Calculated properties

* Mo$_3$O$_{14}$P$_2$Sr [P2$_1$/m], at 600 K: r2SCAN+U lattice thermal conductivity of a polycrystal with 100 nm grains 1.1 W/mK, heat capacity at constant volume (C$_v$) 2.75 MJ/(m³ K)
* K$_2$LiO$_4$V [C2/m], at 300 K: r2SCAN lattice thermal conductivity of a polycrystal with 100 nm grains 1.1 W/mK, heat capacity at constant volume (C$_v$) 2.16 MJ/(m³ K)